First-principles data

- colquiriite-type LiSrAlF6: r2SCAN+rVV10 density 3.48 g/cm^3, E_hull (compound itself excluded from the hull) 7 meV atom⁻¹, crystal binding energy relative to isolated atoms 5.30 eV per atom [experimental value: density = 3.45 g/cm³ (trigonal, 300 K)]